Calculated properties

r2SCAN-L run on Zn2SSe (I-42d), (110) in-plane biaxial strain of +1% finished: strain energy = 1.814 meV atom⁻¹, half-trace of the in-plane stress tensor (compression negative) = 1.375 GPa
r2SCAN meta-GGA run on In14ZnMg (P4/mmm) finished: g(E_F) = 0.36 per eV per atom